Formula	Symmetry	System	Theory	Result
(10-10) trigonal GaZn2Au2Sc surface	#164	film thickness 11.6 Å	DFT (PBEsol)	work function 4.60 eV
cubic Sr4Sb6O19	#197	-	DFT (r2SCAN)	static dielectric constant 10.6
monoclinic Al4Au2La3	#12	-	DFT (r2SCAN)	width of hyperbolic range 0.00 eV; mean interband ε2 from 800 to 2500 nm 36
orthorhombic In2Ba3P4	#58	evaluated at temperature T = 300 K	r²SCAN+rVV10	lattice thermal conductivity within one 100 nm grain (a) 1.4 W/(m K); lattice thermal conductivity within one 100 nm grain (b) 1.4 W/(m K); lattice thermal conductivity within one 100 nm grain (c) 2.9 W/(m K)
tetragonal CuWTi2	#123	-	DFT (PBEsol)	resistivity times mean free path, ρλ (mean over directions) 8.307 10⁻¹⁶ Ω m²; resistivity times mean free path, ρλ (in the basal plane) 7.819 10⁻¹⁶ Ω m²; resistivity times mean free path, ρλ (along c) 9.490 10⁻¹⁶ Ω m²; Poisson's ratio (Hill average) 0.339; longitudinal speed of sound in a polycrystal 5.039 km/s; transverse speed of sound in a polycrystal 2.490 km/s
tetragonal Au2Rb3I	#139	-	DFT (r2SCAN)	field gradient Vzz (I) 1.82 ×10²¹ V/m²; field gradient's asymmetry (I) 0.00; quadrupole coupling size (I) 30.3 MHz; highest NQR line (I) 9.10 MHz
Mg14Si5O24	Pbam	+1% biaxial strain in the (001) plane	hybrid DFT (HSE06)	longest distance from Mg to its first shell of neighbours 2.261 Å; strain normal to the (001) plane -0.534 %
orthorhombic MoHf2N3	#71	-	DFT (PBEsol)	lowest optical phonon at the zone centre (negative if imaginary) -64.31 cm⁻¹
hexagonal Bi3TeO9B	#173	-	HSE06, corrected for spin-orbit coupling	calculated least direct gap 3.77 eV
AgNiO(AsO4)	P-1	-	r²SCAN+U	electron density of states mass 5.6 m_e; effective density of conduction states at 300 K 3.3e+20 per cm³; distance to the next conduction band of its spin 0.00 eV; hole mass 4.1 m_e; hole density of states mass 5.7 m_e; effective density of valence states at 300 K 3.4e+20 per cm³
tetragonal AuRh4Ti3	#123	-	DFT (r2SCAN)	absorption of a small sphere in water (400 to 700 nm) 8.3 μm²/μm³; absorption of a small sphere in water (700 to 1350 nm) 3.1 μm²/μm³
InSe(0001) [P-6m2] covered by cubic Ir(111)	-	-	r²SCAN+rVV10	shortest distance across 2.55 Å; interface dipole 0.97 eV